PBEsol predicts that SrTi2Bi2O (space group P4/mmm, #123) has an E_f of -1.26 eV per atom. Experiment gives MnPd2Ga (Fm-3m) a formation enthalpy of -218 kJ/mol (L21). HSE06 gives MnPd2Ga (space group Fm-3m, #225) (remark: doubtful: it includes the strain energy of another functional's geometry) an E_f of -0.77 eV per atom. vdW-DF3-opt2 gives zircon-type europium vanadate an E_f of -2.92 eV per atom. r2SCAN gives BiSc2TaO8 (space group Cmmm, #65) an E_f of -2.76 eV per atom. r2SCAN+rVV10 predicts that Po2Se (space group P63mc) has an E_f of -0.05 eV per atom. r2SCAN gives Pu3CSb (space group Pm-3m, #221) an E_f of -0.65 eV per atom. r2SCAN+rVV10 gives IrPCl2 (space group P3m1, #156) an E_f of -0.89 eV per atom. r2SCAN+rVV10 predicts that ZnBeTe2 (space group I-42d, #122) has an E_f of -0.49 eV per atom. r2SCAN gives K2HgSiTe4 (space group I-42m) an E_f of -0.66 eV per atom. r2SCAN gives TiIrRuAl6 (space group P4mm, #99) an E_f of -0.47 eV per atom. r2SCAN+rVV10 gives SnGe2O5 (space group P2_1/c, #14) an E_f of -1.75 eV per atom. r2SCAN predicts that Hf4Pb2C3 (space group R-3m, #166) has an E_f of -0.81 eV per atom. r2SCAN gives Sr2AuIn7 (space group P4mm, #99) an E_f of -0.49 eV per atom. r2SCAN+rVV10 predicts that TiSnS3 (space group P2_1/m, #11) has an E_f of -1.03 eV per atom. PET-OMat-S (machine-learned potential) predicts that FeCoC (space group P2_12_12, #18) (2 + 2 superlattice) has an E_f of 0.05 eV per atom. r2SCAN+U gives BaCr(PO4)2 (space group C2/m, #12) an E_f of -2.68 eV per atom. BEEF-vdW gives V2CuPtPd12 (space group I4/mmm) (remark: doubtful: it includes the strain energy of another functional's geometry) an E_f of -0.13 eV per atom. Experiment gives TlBr (Pm-3m) a formation enthalpy of -173.2 kJ/mol (298.15 K). PBE+D3 predicts that CsCl-type thallous bromide (remark: D3 may have made this false) has an E_f of -0.85 eV per atom. LDA gives Ti4IrZn3 (space group Pmmm) (remark: doubtful: it includes the strain energy of another functional's geometry) an E_f of -0.41 eV per atom. r2SCAN gives Sr24Hf3SiO32 (space group Pm-3m, #221) an E_f of -3.10 eV per atom. r2SCAN gives BiAlGeO5 (space group Pbam, #55) an E_f of -2.15 eV per atom. SevenNet-l3i5 (machine-learned potential) predicts that Ru5Mo3 (space group P4/mmm, #123) has an E_f of 0.03 eV per atom. r2SCAN gives Nb15VMn15Si (space group R3m, #160) an E_f of 0.01 eV per atom. r2SCAN+rVV10 predicts that Cs3HoY2S6 (space group C2/m, #12) has an E_f of -2.18 eV per atom.